DFT results

monoclinic Sn₂Cs₂STe₂ (C2/m) by r2SCAN → electron effective mass 0.64 electron masses
orthorhombic ZnBi₂Cs₂Se₅ (Pnma) by r2SCAN+rVV10 → electron effective mass 0.41 electron masses
orthorhombic Zr₂K₂O₅ (Pnna) by r2SCAN → electron effective mass 1.60 electron masses
orthorhombic TiAlFeO₅ (Cmc2₁) by r2SCAN+U → electron effective mass 6.40 electron masses
trigonal AlMgAgF₆ (P3̄1c) by r2SCAN → electron effective mass 0.61 electron masses
monoclinic US₂Br₂ (C2/m) by r2SCAN+rVV10 → electron effective mass 22.00 electron masses
monoclinic RhCoHf₂Sb₂ (Pm) by r2SCAN → electron effective mass 1.60 electron masses
Cs2BaIn2Br6 (C2/m) by r2SCAN+rVV10 → electron effective mass 0.91 electron masses
cubic Li₂NaP (Fm3̄m) by LMBJ → electron effective mass 0.36 electron masses
triclinic C₇H₈O₂Te (P1̄) by HISS+SOC → electron effective mass 2.12 electron masses
orthorhombic NbTaAg₂O₆ (P2₁2₁2) by r2SCAN → electron effective mass 0.58 electron masses
triclinic C₂H₁₈CdN₂O₁₂S₂ (P1̄), -0.8% biaxial strain in the (001) plane by r2SCAN+D3(BJ) (remark: doubtful: the cell isn't fully relaxed) → electron effective mass 0.83 electron masses
Sr2SnO4 (P21/c), +0.8% uniaxial strain along [010] by r2SCAN → electron effective mass 0.41 electron masses
orthorhombic Al₄TeS₅ (Imm2) by r2SCAN → electron effective mass 0.43 electron masses
orthorhombic CuBaTe₂O₇ (Ama2) by r2SCAN → electron effective mass 2.20 electron masses
Ag4TiTe4 (I-42m) by r2SCAN+rVV10 → electron effective mass 0.92 electron masses